Calculations on Rh3MgY4O12 (P-1, No. 2) with DFT (r2SCAN) yield a minimum rhodium–oxygen bond distance d_min of 2.01 Å, a minimum magnesium–oxygen bond distance d_min of 2.03 Å and a minimum yttrium–oxygen bond distance d_min of 2.21 Å.
With r2SCAN+U, we obtain for InNiF6 (P-1, No. 2) (at 300 kelvin) a wavenumber below which modes carry 50% of the heat in a polycrystal with 100 nm grains of 62 cm-1 and a wavenumber below which modes carry 90% of the heat in a polycrystal with 100 nm grains of 165 cm-1.
With DFT (r2SCAN), we obtain for AgSrGe2O6 (C2/c, No. 15) an average Bader volume of Ag of 18.2 Å³, an average Bader volume of Sr of 16.7 Å³, an average Bader volume of Ge of 8.4 Å³ and an average Bader volume of O of 16.8 Å³.
With DFT (r2SCAN), we obtain for Ti2Ge3C5 (R3m, No. 160) a frequency of the lowest Γ-point optical mode (negative values denote imaginary frequencies) of 87.33 cm-1, an orientation-averaged phonon thermal conductivity at 300 K of 92.52 W m-1 K-1, a κL perpendicular to c at 300 K of 117.3 W m-1 K-1 and a lattice thermal conductivity (κxx + κyy + κzz)/3 at 300 K with one isotope per element of 150.1 W m-1 K-1.
Calculations on HfBaLi2Cl8 (C2/m, No. 12) with r2SCAN+rVV10 yield an energy above the ground-state hull of 93 meV atom⁻¹, an energy of cohesion of 4.19 eV per atom, a theoretical density of 3.23 g cm⁻³ and a heat of formation with spin-orbit effects included of -2.299 eV per atom.
Calculations on Au4YLa (C2/m, No. 12) with DFT (r2SCAN) yield a principal component of the electric field gradient at the lanthanum site of -3.72 ×10²¹ V/m², a quadrupole asymmetry parameter for lanthanum of 0.92, a modulus of the lanthanum nuclear quadrupole coupling e²Qq/h of 18.5 MHz, a maximum lanthanum nuclear quadrupole resonance (NQR) frequency of 3.61 MHz, a principal component of the electric field gradient at the yttrium site of 1.61 ×10²¹ V/m² and a quadrupole asymmetry parameter for yttrium of 0.62.
With r2SCAN+D3(BJ)-ATM, we obtain for the TiMgN2(11-20) surface (R-3m, No. 166) (10.5 Å thick film) a surface electron affinity (EA) of 3.34 eV.
With derived from the RPA on the volume (on r2SCAN's orbitals), we obtain for Th2C2Sb (C2/c, No. 15) a Th mass concentration at the RPA equilibrium volume of 7.06 g cm⁻³.